formula & symmetry & theory & share of sunlight that a flat surface absorbs [%] & transmittance of daylight through a film 10 nm thick [%] & plasmonic quality −ε1/ε2 at 555 nm & reflectance at 555 nm [%] \\
\hline
AlGa$_{3}$Pu$_{2}$ & P6$_{3}$/mmc & DFT (r2SCAN) & 40 & 17.8 & 0.00 & 57 \\